Simulation summary

## half-Heusler HfRhAs(111) surface (F$\bar{4}$3m)
r²SCAN results
remark: may be polar
surface energy per unit area: 1.95 J/m2

## YNb2Al4 (I4/mmm), (112) surface
r²SCAN results
surface energy per unit area: 1.80 J/m2

## cubic Pt$_{2}$Si(110) surface (Fm$\bar{3}$m)
r²SCAN results
surface energy per unit area: 1.42 J/m2

## tetragonal YZrPd$_{6}$(001) surface (P4/mmm)
r²SCAN results
surface energy per unit area: 1.65 J/m2

## Ni2GaAs (P21/c), (10-1) surface, no spin
r²SCAN results
surface energy per unit area: 1.31 J/m2

## tetragonal Ba$_{3}$Sc$_{2}$O$_{7}$(001) surface (I4/mmm), O termination above Ba
r²SCAN results
surface energy per unit area: 0.51 J/m2

## rock-salt LaO(111) surface (Fm$\bar{3}$m)
r²SCAN results
surface energy per unit area: 1.14 J/m2

## trigonal InPa$_{2}$S$_{6}$(12$\bar{3}$0) surface (P$\bar{3}$)
r2SCAN+rVV10 results
surface energy per unit area: 0.70 J/m2

## hexagonal TaCu$_{2}$(11$\bar{2}$0) surface (P6/mmm)
r²SCAN results
surface energy per unit area: 2.47 J/m2

## hexagonal MnGe(11$\bar{2}$4) surface (P6$_{3}$/mmc)
r²SCAN results
surface energy per unit area: 1.31 J/m2

## tetragonal MnCo$_{3}$Ga$_{4}$(100) surface (P4/mmm), half a plane of Ga termination above MnCo$_{3}$
r²SCAN results
surface energy per unit area: 1.97 J/m2

## Th(C2O4)2·2H2O (C2/c), (100) surface, ending in H over H, half a plane of O and O
r2SCAN+rVV10 results
surface energy per unit area: 0.27 J/m2

## tetragonal HfTiAuCu(110) surface (P4mm), 6.9 Å slab
GGA-PBEsol results
surface energy per unit area: 1.86 J/m2

## orthorhombic La$_{2}$Au$_{5}$Ge$_{3}$(130) surface (Ibam)
r²SCAN results
surface energy per unit area: 0.89 J/m2

## tetragonal Sr$_{4}$ZnIn$_{3}$(100) surface (P4/mmm), half a plane of Sr termination above ZnIn$_{3}$
r²SCAN results
surface energy per unit area: 0.83 J/m2

## rhombohedral CaGeO$_{3}$(0001) surface (R$\bar{3}$)
r²SCAN results
surface energy per unit area: 0.92 J/m2